Sr₂AuN (R3m, No. 160) by DFT (PBEsol) -> volume of the unit cell (hexagonal axes) 278.9 Å³, number of formula units Z 3
CaTm₂S₄ (Pnma, No. 62) by r2SCAN meta-GGA -> unit-cell volume (28 atoms) 640.6 Å³
CsAlTe₂ (C2/c, No. 15) by r2SCAN meta-GGA -> conventional cell volume (Z = 4) 674.1 Å³, volume per atom 42.13 Å³
SrCaCr2O8 (I-4m2) by SCAN+rVV10 -> cell volume 346.5 Å³, number of formula units Z 2
In2P2O7 (R-3) by r2SCAN+U -> unit-cell volume (hexagonal axes) 612.1 Å³, number of formula units Z 3
Ir₄Al₃Sn₃ (P2/m, No. 10) by HISS -> conventional cell volume 171.5 Å³, number of formula units Z 1, volume per atom 17.15 Å³
CuAl₂Se₃I (Cm, No. 8) by SevenNet-0 (machine-learned potential) -> cell volume 363.2 Å³, number of atoms in the cell 14, volume per atom 25.94 Å³
CaHf2Ir2 (I4/mmm) by optB88-vdW -> volume of the conventional unit cell (Z = 2) 220.8 Å³, volume per atom 22.08 Å³
Ga₂Al₂SiO₈ (C2/m, No. 12) by DFT (PBE) -> unit cell volume 265.6 Å³, number of formula units Z 2
TaW₃Ag (Cm, No. 8) by r2SCAN meta-GGA -> unit cell volume (10 atoms) 165.1 Å³
Mg2TiGeO6 (R3) by PBE+U -> volume of the conventional unit cell (hexagonal axes) 316.7 Å³, number of atoms in the cell 30
Sr₂CaPd₄Ge₃ (P4̄m2, No. 115) by r2SCAN meta-GGA -> unit-cell volume 211.0 Å³, number of atoms in the cell 10
NiPtPd₈Bi₂ (C2/m, No. 12) by HSE06 hybrid DFT -> cell volume V 383.2 Å³, number of formula units Z 2, volume per atom 15.97 Å³
Be₂SnSiAs₄ (I4̄, No. 82) by r2SCAN+rVV10 -> volume of the conventional unit cell 326.2 Å³, number of formula units Z 2
MgMn₄Si₈O₂₂ (P1̄, No. 2) by r2SCAN+U -> volume of the conventional unit cell (Z = 1) 413.4 Å³
Cs₂NaCrF₆ (Fm3̄m, No. 225) by TPSS -> volume of the unit cell (40 atoms) 676.3 Å³
CaAu₅Ga₂ (Immm, No. 71) by DFT (PBEsol) -> unit cell volume (Z = 2) 303.1 Å³
SnGeSi8C2 (Cm) by HSE06 hybrid DFT -> unit-cell volume 428.7 Å³, number of formula units Z 2
CoNiSi2Ge2 (R-3m) by PET-OMat-S (machine-learned potential) -> volume of the unit cell (hexagonal axes) 254.1 Å³, number of atoms in the cell 18
HfTiNb8 (Cmmm) by DFT-LDA -> unit cell volume 345.4 Å³, number of atoms in the cell 20
Fe₂B₂O₅ (P1̄, No. 2) by r2SCAN+rVV10 -> volume of the unit cell 177.7 Å³, number of formula units Z 2
HfTiS₄ (P3̄m1, No. 164) by PET-OMAD-S+D3(BJ) (machine-learned potential) -> volume of the conventional unit cell (6 atoms) 111.4 Å³
MnSnF₆ (Fm3̄m, No. 225) by HSE06 hybrid DFT (remark: not the ground state) -> volume of the unit cell (32 atoms) 543.0 Å³
NaBrF2 (R-3m) by HSE06 hybrid DFT -> volume of the unit cell (hexagonal axes) 221.9 Å³, number of atoms in the cell 12
PbCd3Se2Te2 (Amm2) by DFT (PBEsol) -> unit-cell volume 504.3 Å³, number of atoms in the cell 16
PtAg₂Cu₄ (I4/mmm, No. 139) by rVV10 -> unit cell volume (14 atoms) 224.7 Å³
LaAu2Si2 (I4/mmm) by r2SCAN meta-GGA -> volume of the conventional unit cell 195.9 Å³, number of formula units Z 2, volume per atom 19.59 Å³
Sn₂TeI₂ (R3̄m, No. 166) by r2SCAN+rVV10 -> unit-cell volume (hexagonal axes) 559.4 Å³, number of formula units Z 3
Ti₂PdSi₂ (Immm, No. 71) by r2SCAN meta-GGA -> unit cell volume (10 atoms) 149.2 Å³
Ni2V2O7 (P21/c) by r2SCAN+U -> conventional cell volume 499.4 Å³, number of formula units Z 4, volume per atom 11.35 Å³
Li₄Ni₃Ti₃O₇(TeO₆)(TeO₃) (Cm, No. 8) by r2SCAN meta-GGA -> unit cell volume (56 atoms) 598.6 Å³
Si₃H₄ (P2₁/m, No. 11) by r2SCAN meta-GGA -> unit-cell volume (14 atoms) 226.1 Å³